1. La5AuZn4 (space group P4/mmm): r²SCAN Fermi-level density of states 0.89 per eV per atom
2. I-42d CuBSe2(110) on P21/c La2SiO5(10-1): r²SCAN+rVV10 work per unit area to separate the interface into two free surfaces 0.52 J/m2, minimum atom–atom distance between film and substrate 1.99 angstrom, interface dipole (ID) 0.41 eV